Calculated properties

At the OFR2 level, NiSn₂ in #225 (remark: doubtful) shows an electronic density of states near the Fermi level (within about 0.4 eV) of 0.364 states/eV per atom.

According to DD-RSH-CAM, B₄P₃N in #44 (+2% (010) biaxial strain) has a computed bandgap of 0.9 eV.

At the r2SCAN level, CaPtBi in #186 shows a ΔEf of -0.8 eV/atom.

According to r2SCAN, Mg2GeO4 in Fd-3m (at 300 K) has a percentage ratio of third-order to harmonic forces under classical thermal sampling of 15, a percentage contribution of four-phonon processes to the scattering of heat-carrying phonons of 2 and a tunnelling contribution as a percentage of thermal conductivity of 2.

At the HSE06+BSE level, Cu₂HfS₃(100) surface in #11 (slab thickness = 6.0 Å) shows an Eb (lowest direct exciton) of 0.679 eV.

According to r2SCAN+rVV10 shifted to the HSE06 gap, Cs₂CuScBr₆ in #225 has a lowest photon energy with direct absorption coefficient α_dir ≥ 10 μm⁻¹ of 3.70 eV, an optical absorption coefficient for vertical transitions at a wavelength of 589 nm of 0.00 per μm and an ideal solar cell efficiency for a 0.5 μm thick absorber with direct absorption only of 0.8 %.

At the PBEsol level, FePdPt₂Ni₄ in #115 (6 GPa) shows a computed bandgap of 0.0 eV.

According to r2SCAN, the (121) surface of Y5Ga2O2 in Imma has a surface energy per unit area of 1.1 J/m2.

According to r2SCAN, Ti₂Co₃Pt₃ in #166 (remark: doubtful) has an elastic stiffness c13 of 100.7 GPa, an elastic stiffness c33 of 407.4 GPa, an elastic stiffness c44 of 101.4 GPa, a highest spin moment of any atom of 1.465 μ_B, a Poisson's ratio from the Hill-averaged bulk and shear moduli of 0.268 and a longitudinal sound velocity vl (polycrystalline) of 5.332 km s⁻¹.

At the r2SCAN level, Y₂NiIrB₂N₂ in #115 shows a magnitude of CQ(N) of 0.299 MHz and a highest N NQR frequency of 0.268 MHz.

According to r2SCAN, TlAgSeO₄ in #82 has an ab-plane hole mass of 1.4 m0 and a c-axis hole mass mh,c of 4.4 m0.

At the r2SCAN with spin–orbit coupling level, mobile holes (h⁺) in BaCuSeF in #129 shows a maximum power factor per unit relaxation time (PF/τ) at 300 K of 10 ×10¹⁰ W/(m K² s), a maximum power factor per unit relaxation time (PF/τ) at 600 K of 24 ×10¹⁰ W/(m K² s) and a maximum power factor per unit relaxation time (PF/τ) at 900 K of 34 ×10¹⁰ W/(m K² s).